DFT results

1. Mg4Rh3Ag [I4/mmm]: r2SCAN average Bader volume of Mg 5.3 Å3, average Bader volume of Rh 25.8 Å3, average Bader volume of Ag 23.9 Å3
2. Nb3WC4 [Fmm2]: HSE06 (remark: doubtful: it includes the strain energy of another functional's geometry) E$_f$ -0.20 eV/atom
3. MgVRuIr [F-43m]: r2SCAN V 3d projected DOS at the Fermi level (states/eV per V atom) 0.18, Ru 4d projected DOS at the Fermi level (states/eV per Ru atom) 0.064, Ir 5d projected DOS at the Fermi level (states/eV per Ir atom) 0.046
4. K2Mg(H2P2O7)2·2H2O [P-1], electrons: r2SCAN + SOC peak thermoelectric power factor per relaxation time at 300 K 3.0 ×10¹⁰ W/(m K² s), peak thermoelectric power factor per relaxation time at 600 K 8.5 ×10¹⁰ W/(m K² s), peak thermoelectric power factor per relaxation time at 900 K 15 ×10¹⁰ W/(m K² s)
5. MgFeCr$_4$O$_8$ [No. 8], calculated at 600 K: r2SCAN+U median phonon mean free path for heat conduction 70 nm, median speed of heat-carrying phonons 4.0 km s⁻¹, τ$_{median}$ of heat-conducting phonons 14 ps
6. Na$_2$LiAg$_3$Cl$_6$ [No. 12]: r2SCAN shifted to the HSE06 gap optical absorption edge at 1 μm⁻¹ (direct transitions only) 4.88 eV, calculated onset energy in excess of the band gap E$_g$ 0.81 eV, optical absorption edge at 10 μm⁻¹ (direct transitions only) 5.81 eV, α$_{dir}$(589 nm) 0.00 per μm, ideal solar cell efficiency η (thickness L = 0.5 μm, direct absorption) 0.0 %
7. Sr2La2Cr3MoO12 [C2/m]: r2SCAN+U average Bader charge of Sr 1.62 e, average Bader charge of La 2.15 e, average Bader charge of Cr 1.87 e, average Bader charge of Mo 2.61 e, average Bader charge of O -1.31 e
8. Ca$_8$Ru$_3$N$_8$ [No. 12]: r2SCAN net spin moment 0.00 μ_B/atom
9. FeInGaF$_6$ [No. 5]: r2SCAN+U shifted to the HSE06 gap long-wavelength limit of the optical refractive index n$_∞$ 1.61, ε$_∞$ 2.59, 589 nm refractive index 1.65, long-wavelength refractive-index anisotropy 0.006, Δn at 589 nm 0.010, Abbe no. 23
10. YCuZnGe$_2$ [No. 107]: PET-OMat-S (machine-learned potential) bulk modulus B 81 GPa
11. alpha-cobalt metavanadate [No. 12]: r2SCAN+U bulk modulus B 60 GPa
12. CoSi$_2$ (cobalt disilicide) [No. 140]: r2SCAN near-Fermi-level density of states (DOS, window half-width ≈ 0.2 eV) 0.327 states/eV per atom